First-principles data

compound  symmetry  system  method  result
Sc9Te2  Cmc21  -  DFT (r2SCAN)  number of interstitial electrons per formula unit 0.36
BiCdS2Cl  Pnma, orthorhombic  -  DFT (r2SCAN)  static relative permittivity 27
Na2PbReCl8  P2/m, monoclinic  -  hybrid DFT (HSE06)  calculated E_gap 2.3 eV
YSnF7  P21/c, monoclinic  F_i center  r2SCAN with HSE06 band edges  unpaired-electron count n_unp at a net charge of +1 0.00; unpaired-electron count n_unp at a net charge of 0 1; unpaired-electron count n_unp at a net charge of -1 0.00